Computed values

Crystal; Symmetry; System; Method; Remark; Result; experimental value
B32 LiIn; -; -; r2SCAN; -; "energy above hull (E_hull) 12 meV per atom; E_coh per atom 2.35 eV atom⁻¹; DOS(EF) 0.16 per eV per atom; Sommerfeld constant without mass enhancement 0.74 mJ/(mol K²); D_calc 5.08 g cm⁻³"; density 5.158 g/cm³ (single crystal, 293 K)
CoRh2; P42/mnm, no. 136; -; r2SCAN+DMFT at 600 K with a fixed double counting; -; "spectral weight on magnetic ions normalised to the total at the poorer edge of the DMFT energy gap, assigned 0 if there is no gap or a broad band sets it 0.00 %; electronic heat capacity coefficient by DMFT 30.3 mJ/(mol K²)"; -
Pt5SiBi; P4/mmm, no. 123; -; r2SCAN; -; "energy above hull (E_hull) 72 meV per atom; E_coh per atom 5.40 eV atom⁻¹; DOS(EF) 0.50 per eV per atom; Sommerfeld constant without mass enhancement 8.19 mJ/(mol K²); D_calc 17.16 g cm⁻³; DFT+SOC formation energy -0.262 eV atom⁻¹"; -
(1 0 0)-oriented FeGe2 surface; I4/mcm, no. 140; 5.8 Å thick; PBEsol+DMFT; -; γel 30.12 mJ/(mol K²); -
C4H8CuF2N2O2; P21/c; -; r2SCAN+rVV10; -; "Cv(50 K) 49 J/(mol K); Cv(100 K) 101 J/(mol K); Cv(200 K) 162 J/(mol K); Cv(298 K) 209 J/(mol K); Cv(600 K) 312 J/(mol K); Cv(1000 K) 378 J/(mol K)"; -
GeOF2; Pna21; -; r2SCAN+rVV10, harmonic, at constant volume; relaxed again to a b axis 9% shorter than its try's; constant-volume heat capacity at 298 K (r2SCAN, harmonic approximation) 75.2 J/(mol K); -
CsHBrCl; Ima2, no. 46; -; r2SCAN+rVV10; -; "50 K vibrational entropy 42.8 J/(mol K); 100 K vibrational entropy 83.6 J/(mol K); 200 K vibrational entropy 132.0 J/(mol K); 298 K vibrational entropy 163.2 J/(mol K); 600 K vibrational entropy 223.6 J/(mol K); 1000 K vibrational entropy 271.6 J/(mol K)"; -
B2 RuGa; -; -; r2SCAN; -; "Cv(50 K) 12.8 J/(mol K); Cv(100 K) 31.4 J/(mol K); Cv(200 K) 43.8 J/(mol K); Cv(298 K) 47.0 J/(mol K); Cv(600 K) 49.2 J/(mol K); Cv(1000 K) 49.6 J/(mol K)"; -
Cs3Re3S4I4; Fm-3m; -; r2SCAN+rVV10; -; "Cv(50 K) 158 J/(mol K); Cv(100 K) 231 J/(mol K); Cv(200 K) 301 J/(mol K); Cv(298 K) 325 J/(mol K); Cv(600 K) 343 J/(mol K); Cv(1000 K) 347 J/(mol K)"; -
SrNi2Sn2; C2/m, no. 12; -; r2SCAN; -; "energy above hull (E_hull) 20 meV per atom; E_coh per atom 3.93 eV atom⁻¹; DOS(EF) 0.53 per eV per atom; Sommerfeld constant without mass enhancement 6.20 mJ/(mol K²); D_calc 6.83 g cm⁻³; DFT+SOC formation energy -0.406 eV atom⁻¹"; -
CoPtAg2Al4; P4mm; -; PBEsol+DMFT; -; γel 12.288 mJ/(mol K²); -
MgFeAs; P4/nmm, no. 129; -; r2SCAN; -; "energy above hull (E_hull) 54 meV per atom; E_coh per atom 3.50 eV atom⁻¹; DOS(EF) 0.03 per eV per atom; Sommerfeld constant without mass enhancement 0.24 mJ/(mol K²); D_calc 5.30 g cm⁻³"; -